NaV3O7 (C2) by DFT-r2SCAN (remark: the magnetic order is undecided) => total magnetic moment 2.00 μB per formula unit
MoBr3 (R-3c, No. 167) by HSE06+D3 => total magnetic moment 0.00 μB per formula unit
Sn2GeTe3 (Cmc21) by r2SCAN+rVV10 => total magnetic moment 0.00 μB per formula unit
PtSi2As2 (P21/c) by r2SCAN+rVV10 => total magnetic moment 0.00 μB per formula unit
Y2Mo3Sn4 (Immm, No. 71) by DFT-PBEsol => total magnetic moment 0.00 μB per formula unit
CrCo2 (Cm) by DFT-PBEsol => total magnetic moment 0.42 μB per formula unit
CrSeCl (R3m, No. 160) by DFT-r2SCAN => total magnetic moment 0.00 μB per formula unit
BiAuBr6 (P42/m, No. 84) by r2SCAN+rVV10 => total magnetic moment 0.00 μB per formula unit
HfFeIr2Co2Ga2 (P-4m2, No. 115) by BLYP (remark: another spin order may be lower) => total magnetic moment 3.89 μB per formula unit
HgSn2Br6 (C2/m) by r2SCAN+rVV10 => total magnetic moment 0.00 μB per formula unit
Ba3Sc4O9 (P63/m, No. 176) by DFT-HSE06 => total magnetic moment 0.00 μB per formula unit
Sr2Ni2GeO7 (P21, No. 4) by DFT-r2SCAN => total magnetic moment 0.00 μB per formula unit
Lu2Pt2O7 (Fd-3m, No. 227) by DFT-r2SCAN => total magnetic moment 0.00 μB per formula unit
Sr2CoAl3O8 (P21, No. 4) by PBE+U (remark: another spin order may be lower) => total magnetic moment 4.00 μB per formula unit
In3GaO6 (R-3, No. 148) by r2SCAN+rVV10 => total magnetic moment 0.00 μB per formula unit
Y5RuGa (C2, No. 5) by DFT-r2SCAN => total magnetic moment 0.37 μB per formula unit
Re2MoS4Se2 (P-6m2, No. 187) by optB86b-vdW => total magnetic moment 0.00 μB per formula unit
Mg6N2Te3 (I4/mmm, No. 139) by DFT-r2SCAN => total magnetic moment 0.00 μB per formula unit
Zn11SnMo12O48 (C2, No. 5) by r2SCANh => total magnetic moment 0.00 μB per formula unit
NiAs-type VTe (P63/mmc, No. 194) by r2SCAN+rVV10 => total magnetic moment 0.00 μB per formula unit
NbFeSb (F-43m) by DFT-r2SCAN => total magnetic moment 0.00 μB per formula unit
Cs2HfO3 (Cmcm, No. 63) by DFT-HSE06 => total magnetic moment 0.00 μB per formula unit
FePd5 (P-62m, No. 189) by WC => total magnetic moment 4.87 μB per formula unit
Rh3CuZn4 (I4/mmm, No. 139) by DFT-r2SCAN => total magnetic moment 0.00 μB per formula unit